amorphous Ga30Ge10Te44Se16 | r2SCAN+rVV10 (remark: a learned potential made the glass; this method failed its lab check; its conductivities tend to be low) | k_AF (T = 600 K) 0.165 W/m·K
ScAlTa2O8 (space group Imm2) | GGA-PBEsol | speed of sound (shear waves, polycrystal) 3.885 km s⁻¹ | Debye characteristic temperature from elastic data 578.9 K
monoclinic FeNbO4 (space group P2/c, No. 13) | r²SCAN | bulk elastic modulus 199 GPa
KLiTlF5 (space group C2/c, No. 15) | r2SCAN shifted to the HSE06 gap | photon energy at which the direct absorption coefficient reaches 1 μm⁻¹ 5.85 eV | calculated absorption threshold measured from the band-gap energy 0.61 eV | photon energy at which the direct absorption coefficient reaches 10 μm⁻¹ 6.16 eV | 589 nm absorption coefficient due to k-conserving transitions 0.00 per μm | ideal PCE at 0.5 μm absorber thickness (direct transitions only) 0.0 %
Sc4BBi2 (space group I4/mmm, No. 139), (001) face, Sc-terminated, with Bi beneath | r²SCAN | surface energy 0.53 J m⁻²
Nb6Mn4AgPd (space group I4/mmm, No. 139) | SevenNet-0 (machine-learned potential) | bulk elastic modulus 184 GPa
AgBi2RhO6 (space group R3, No. 146) | r2SCAN + SOC (remark: The undoped crystal's own electrons and holes change the coefficient by 10 μV/K or more up to 10¹⁹ per cm³ at 300 K, up to 10²⁰ at 600 K and up to 10²¹ at 900 K, and the second set's often at heavier doping and lower temperature too. Those values, of which some even have their sign reversed, hang on the gap, and on giving electrons and holes the same relaxation time. r2SCAN usually makes a gap too narrow. HSE06 gives these bands a gap of 0.86 eV) | intrinsic a-axis thermopower at 300 K -105 μV K⁻¹ | intrinsic a-axis thermopower at 600 K -96 μV K⁻¹ | intrinsic a-axis thermopower at 900 K -90 μV K⁻¹ | S_c (undoped, 300 K) -274 μV K⁻¹ | S_c (undoped, 600 K) -165 μV K⁻¹ | S_c (undoped, 900 K) -132 μV K⁻¹
IrPtZn2 (space group P4/mmm) | r²SCAN | bulk elastic modulus 216 GPa
La3Ni6Zn5 (space group Immm, No. 71) | r²SCAN | closest Ni–Zn contact distance 2.43 Å | smallest nickel–nickel separation d_min 2.47 Å | closest La–Ni contact distance 2.79 Å
Nowotny–Juza LiZnAs | GGA-PBEsol | calculated density 4.805 g/cm^3 | average distance from each atom to its closest neighbor 2.547 Å | unit cell dimension a 5.882 Å | ⟨d_NN⟩ (As site, 8-fold coordination) 2.547 Å [experiment: density = 4.58 g/cm³ (zincblende), a = 5.91 Å (C1)]
Si6CSn2Ge3 (space group C2), +0.8% biaxial strain in the (001) plane | SevenNet-0 (machine-learned potential) | frequency of the lowest Γ-point optical mode (negative values denote imaginary frequencies) 71.55 cm-1
SrInSnH (space group P3m1, No. 156) | GGA-PBEsol (remark: doubtful) | static dielectric constant κ 26.9